First-principles data

When Mg$_{2}$PaOsO$_{8}$ [Cmmm, #65] is calculated with r2SCAN, the conventional cell volume (24 atoms) is 286.1 Å³.

When WAl [P-6m2, #187] is calculated with r2SCAN, the unit cell volume is 30.84 Å³ and the number of atoms in the cell is 2.

When LaMnZnGe$_{2}$ [I-4m2, #119] is calculated with r2SCAN, the unit cell volume is 196.6 Å³ and the number of formula units Z is 2.

When antifluorite dilithium sulfide is calculated with PBEsol, the unit cell volume is 180.8 Å³ and the number of formula units Z is 4.

When TiAs (titanium monoarsenide) [P6$_{3}$/mmc, #194] is calculated with r²SCAN+rVV10, the unit-cell volume (8 atoms) is 137.0 Å³.

When KWO$_{2}$N [Pmc2$_{1}$, #26] is calculated with r²SCAN+rVV10, the cell volume V is 129.3 Å³ and the number of atoms in the cell is 10.

When NbMoSSe$_{3}$ [P3m1, #156] is calculated with r²SCAN+D3(BJ), the cell volume V (6 atoms) is 123.6 Å³.

We ran r2SCAN on PdCuZn$_{6}$ [C2/m, #12] and found that its unit cell volume is 221.4 Å³, its number of formula units Z is 2 and its volume per atom is 13.84 Å³.

We ran r2SCAN on Cs2CdGe [Cmcm] and found that its conventional cell volume is 665.9 Å³ and its number of formula units Z is 4.

We ran HSEsol on CsTlMnCl$_{6}$ [F-43m, #216] and found that its cell volume V (Z = 4) is 1045 Å³ and its volume per atom is 29.03 Å³.

We ran r²SCAN+rVV10 on AlTe [R-3m] and found that its unit-cell volume (hexagonal axes) is 377.0 Å³, its number of formula units Z is 6 and its volume per atom is 31.41 Å³.

We ran r²SCAN+D3(BJ) on Bi$_{3}$AsSe$_{6}$ [R3m, #160] and found that its unit cell volume (hexagonal axes) is 821.1 Å³ and its number of formula units Z is 3.